r2SCAN+rVV10 with HSE06 band edges run on P63/mmc Ti3AlC2(0001) on Cmc21 Al4CO4(110) (remark: this method failed a lab check: a barrier's change between two metals on one substrate) finished: Schottky barrier to the conduction band = 1.75 eV, Schottky barrier to the valence band = 3.46 eV
r2SCAN with HSE06 band edges run on Ni2Si on Si(001) finished: Schottky barrier to the conduction band = 0.563 eV, Schottky barrier to the valence band = 0.556 eV [measured: Ni2Si on Si: Schottky barrier for electrons 0.66 eV (n-type Si)]
r2SCAN+rVV10 with HSE06 band edges run on Ir(111) on top of Bi2MgO6(101) (remark: this method failed a lab check: a barrier's change between two metals on one substrate) finished: Schottky barrier to the conduction band = -0.80 eV, Schottky barrier to the valence band = 1.86 eV
r2SCAN+rVV10 with HSE06 band edges run on Ir(111) on CaCO3(10−14) (calcite structure) finished: Schottky barrier to the conduction band = 4.04 eV
r2SCAN+rVV10 with HSE06 band edges run on TiSe2(0001) on top of Cu2SiS3(010) (remark: this method failed a lab check: a barrier's change between two metals on one substrate) finished: Schottky barrier to the conduction band = 1.76 eV, Schottky barrier to the valence band = 0.744 eV
r2SCAN with hybrid band edges run on amorphous Zn0.6Zr0.4O0.85N0.37 on InGaAs2 (remark: a learned potential made the glass; this method failed its lab check) finished: electron barrier height = 1.586 eV, hole barrier height = 1.257 eV
r2SCAN+rVV10 with HSE06 band edges run on 1L α-In2Se3 (octahedral In down) supported on Sn(101) (remark: this method failed a lab check: a barrier's change between two contacts, against spectra) finished: Schottky barrier to the conduction band = -0.458 eV, Schottky barrier to the valence band = 1.996 eV
r2SCAN+rVV10 with HSE06 band edges run on P4/mmm TiAlN2(001) [rock salt (100)] on I41/amd TbPO4(110) (remark: this method failed a lab check: a barrier's change between two metals on one substrate; 4f levels left out) finished: Schottky barrier to the conduction band = 1.52 eV, Schottky barrier to the valence band = 6.39 eV